The (10-11) surface of Zr2SnN (space group P63/mmc) was studied in r2SCAN meta-GGA, where its γ_surf equals 1.42 J m-2.
Within r2SCAN meta-GGA, Sn4Al7Mg4Na15O30 (001) (space group C2) (another cut) (remark: may be polar) is found to have a γ_surf of 3.02 J m-2.